First-principles data

formula & space group & system & functional & remark & result \\
\hline
amorphous Hf56La23Al21 oxide & - & - & r2SCAN+rVV10 & a learned potential made the glass & isochoric specific heat capacity from harmonic phonons at 500 K 0.373 J/g·K; isochoric specific heat capacity from harmonic phonons at 600 K 0.385 J/g·K \\
C2/m Ga2O3(100) on P-4m2 AlGaAs2(100) [zincblende (110)] & - & - & r2SCAN+rVV10 with HSE06 band edges & - & valence band offset (Ga2O3 relative to AlGaAs2) -3.36 eV; conduction band offset (Ga2O3 relative to AlGaAs2) -0.938 eV \\
F8HfMn2 & C2/m, monoclinic & - & r2SCAN+U & - & magnetization M 0.00 Bohr magnetons per atom \\
Tb2Ti2O7 & Fd-3m & electrons & r2SCAN + spin-orbit coupling & - & Seebeck coefficient S at T = 300 K and doping concentration 1e+18 cm⁻³ -561 μV K⁻¹; Seebeck coefficient S at T = 300 K and doping concentration 1e+19 cm⁻³ -365 μV K⁻¹; Seebeck coefficient S at T = 300 K and doping concentration 1e+20 cm⁻³ -187 μV K⁻¹; Seebeck coefficient S at T = 300 K and doping concentration 1e+21 cm⁻³ -100 μV K⁻¹ \\
Ba2Zr7O16 & R-3 & - & HSE06 & - & calculated smallest valence-to-conduction band separation at the same k-point 5.67 eV; calculated electronic band gap Eg with SOC included 5.43 eV \\
Fr5O6Os & C2/m, monoclinic & - & HSE06 & - & largest absolute integrated magnetization in any Os atomic sphere 0.42 μB \\
Mn5PdS8 & F-43m, cubic & - & r2SCAN & - & plasma energy 2.09 eV; rms band velocity at the Fermi level 2.93 ×10⁵ m/s; ρλ 36.7 ×10⁻¹⁶ Ω m²; transport spin polarization 96 % \\
Y2Pt5Cu2Zn & P4/mbm & - & r2SCAN & - & Zn-site Vzz -2.04 ×10²¹ V/m²; zinc electric field gradient (EFG) asymmetry parameter 0.00; unsigned quadrupole coupling constant (QCC) of Zn 6.00 MHz; highest-frequency Zn NQR line 1.80 MHz \\
Fe2Ge3Mn3 & P63/mcm, hexagonal & Os atom occupying a Fe lattice site, site fraction 1/8 & r2SCAN & - & lattice parameter a 7.199 Å; cell length c 4.921 Å; mean distance between the dopant and its 8 nearest neighbours 2.554 Å; ΔV/V (per-atom volumes) 0.811 % \\
MoAl & P4/nmm & - & r2SCAN & - & lattice parameter a 3.214 Å; cell length c 5.896 Å; density 6.705 g/cm3; nearest-neighbor distance averaged over all atoms 2.687 Å; shortest nearest-neighbor distance 2.653 Å \\
Ga9In3Zn2 & Immm, orthorhombic & - & r2SCAN & - & Zn-site Vzz 2.05 ×10²¹ V/m²; zinc electric field gradient (EFG) asymmetry parameter 0.35; unsigned quadrupole coupling constant (QCC) of Zn 6.05 MHz; highest-frequency Zn NQR line 1.77 MHz \\
Hf2NiO6Sr & Cmcm, orthorhombic & - & r2SCAN+U & - & largest local moment 1.66 μB; saturation magnetization 0.00 T; energy change from FM to the most stable non-FM ordering -68 meV per magnetic atom \\
Au9Ca3Sn2 & Immm, orthorhombic & - & r2SCAN & - & D(EF) 0.34 per eV per atom \\
antimony(III) oxyfluoride (SbOF) & P21/c, monoclinic & - & r2SCAN+rVV10 & - & effective electron mass at 5° to the [10−1] direction 0.60 m₀; effective electron mass at 4° to the [101] direction 0.81 m₀; effective mass of electrons along the crystallographic b axis 1.6 m₀ \\
strontium aluminate (SrAl2O4) & Fd-3m, cubic & - & r2SCAN, harmonic & - & lowest Γ-point optical phonon frequency (r2SCAN, negative if imaginary) 140 cm⁻¹; r2SCAN frequency of the highest-lying Γ phonon before the LO-TO correction 780 cm⁻¹; softest cell-doubling zone-boundary phonon in r2SCAN (imaginary frequencies given as negative) -41 cm⁻¹; r²SCAN minimum phonon frequency (negative if imaginary, otherwise set to 0) -41 cm⁻¹; ω_max (r2SCAN) 783 cm⁻¹ \\
Ca2GaIn9 & P4/mmm, tetragonal & - & r2SCAN & - & Ga-site Vzz 0.81 ×10²¹ V/m²; gallium electric field gradient (EFG) asymmetry parameter 0.00; unsigned quadrupole coupling constant (QCC) of Ga 3.36 MHz; highest-frequency Ga NQR line 1.68 MHz \\
SrMgAu & P4/nmm & - & r2SCAN & - & CIE 1976 lightness 86; a* 1; CIE b* 0.00; metric chroma C*ab 1 \\
Ba2SrZn & Cmm2 & - & BEEF-vdW & - & N(E) within ~0.4 eV of EF 1.245 states/eV per atom \\
beta-tellurium trioxide & - & shear strain of +4.5% between the [1-100] and [11-20] directions & PBEsol & - & strain energy per atom 8.041 meV per atom; σ_shear 4.897 GPa \\
orthorhombic yttrium indium oxide & - & (121) face, top layer O, then 2 O & r2SCAN & - & occupied surface-state level above the bulk VBM 0.43 eV; offset of the empty surface band minimum below the bulk CBM 0.37 eV; isotropic surface stress f (tensile positive) 1.4 N/m \\
O6TaV2 & Amm2, orthorhombic & - & r2SCAN+U & - & spin contribution to the total magnetic moment with SOC 3.00 μB per formula unit \\
CuF5Tl & C2/c, monoclinic & - & r2SCAN shifted to the HSE06 gap & - & direct absorption onset at α = 1 μm⁻¹ 3.25 eV; calculated excess of the optical onset over the energy gap 0.00 eV; direct absorption onset at α = 10 μm⁻¹ 3.31 eV; direct absorption coefficient at 589 nm 0.00 per μm; ideal solar cell efficiency η (thickness L = 0.5 μm, direct absorption) 2.5 % \\
bismuth oxytelluride (Bi2O2Te) & Fmmm, orthorhombic & - & PET-OMAD-S (machine-learned potential) & - & volume per atom 19.8 Å³/atom \\
MgCdTe2 & P-4m2 & Cd vacancy & r2SCAN+rVV10 with HSE06 band edges & further charges may be stable & transition level ε(-/2-) measured from the VBM 1.14 eV; transition level ε(-/2-) measured down from the CBM 1.23 eV \\
AgCs3 & P-62m, hexagonal & - & r2SCAN & the magnetic order is undecided & largest local moment 0.03 μB; saturation magnetization 0.01 T; magnitude of the spin polarisation P at the Fermi energy 31 % \\
Au4Cu3Ga & Cmmm, orthorhombic & - & r2SCAN & - & plasma energy 6.19 eV; rms band velocity at the Fermi level 9.01 ×10⁵ m/s; ρλ 12.2 ×10⁻¹⁶ Ω m²; min. plasma freq. 5.42 eV; maximum plasma energy ħω_p 6.79 eV; resistivity scaling figure of merit ρλ for the best axis 9.44 ×10⁻¹⁶ Ω m² \\
Ba6O18Sc2W3 & R-3m, rhombohedral & - & r2SCAN & - & phonon cut-off frequency ν_max 864 cm⁻¹; maximum ωLO(Γ) 864 cm⁻¹; average phonon frequency ⟨ω⟩ 315 cm⁻¹; Debye temperature θD from the average phonon frequency 604 K; largest phonon DOS gap 27 cm⁻¹; zero-point vibrational energy (ZPVE) 58.5 meV per atom \\
O4RhSb & P21/c, monoclinic & 600 K & r2SCAN & - & upper cut-off frequency enclosing 50% of the integrated spectral thermal conductivity κ(ω) 108 cm⁻¹; upper cut-off frequency enclosing 90% of the integrated spectral thermal conductivity κ(ω) 248 cm⁻¹ \\
CuPtW & P4/nmm, tetragonal & +2% (110) biaxial strain & r2SCAN & - & N(E) within ~0.2 eV of EF 0.448 states/eV per atom; strain energy per atom 7.962 meV per atom; average in-plane stress (σxx + σyy)/2 (tensile > 0) 4.179 GPa \\
BiO3Y3 & C2/m, monoclinic & holes & HSE06 + spin-orbit coupling & - & Seebeck coefficient S at T = 900 K and doping concentration 1e+18 cm⁻³ 404 μV K⁻¹; Seebeck coefficient S at T = 900 K and doping concentration 1e+19 cm⁻³ 409 μV K⁻¹; Seebeck coefficient S at T = 900 K and doping concentration 1e+20 cm⁻³ 248 μV K⁻¹; Seebeck coefficient S at T = 900 K and doping concentration 1e+21 cm⁻³ 70 μV K⁻¹ \\
C32H28MnO10 & P-1, triclinic & - & r2SCAN+rVV10 & - & C44 29.1 GPa; C55 11.6 GPa; C66 14.0 GPa; C14 -8.2 GPa; C15 3.9 GPa; C16 -6.5 GPa \\
Ag2AlMgTe4 & I-4, tetragonal & - & r2SCAN+rVV10 & - & Ag 4d partial density of states at the Fermi level per eV per Ag atom 0.52; Al 3p partial density of states at the Fermi level per eV per Al atom 0.053; Te 5s partial density of states at the Fermi level per eV per Te atom 0.008; Te 5p partial density of states at the Fermi level per eV per Te atom 1.38 \\